First-principles data

According to HSE06, a complex of phosphorus incorporated on the sulfur sublattice and titanium incorporated on the molybdenum sublattice in 2H-MoS2 in P63/mmc (remark: P_S–Ti_Mo(-3) may not be converged) has a transition level above valence band (-2/-3) of 1.24 eV and a transition level below conduction band (-2/-3) of 0.20 eV.

At the r2SCAN+U level, FeO8V3 in P-1 shows a nearest neighbours (V–O) of 1.66 Å and a nearest neighbours (Fe–O) of 1.93 Å.

According to r2SCAN, Al2PdSc in Cmcm has a shear modulus of 59.6 GPa, a Young's modulus of 152 GPa, a Poisson ratio of 0.28, a density of 4.94 g/cm³, a hydrostatic bulk modulus of 113 GPa and a universal anisotropy index of 0.54.

According to PET-OMAD-S (machine-learned potential), Au2Li2SSe in Amm2 (1 + 1 superlattice) has a shear modulus (Hill average) of 9.31 GPa, a Young's modulus (Hill average) of 25.08 GPa, a highest zone-centre vibration of the computed cell of 414.5 cm⁻¹, a Poisson's ratio (Hill average) of 0.346, a longitudinal speed of sound in a polycrystal of 2.528 km/s and a transverse speed of sound in a polycrystal of 1.225 km/s.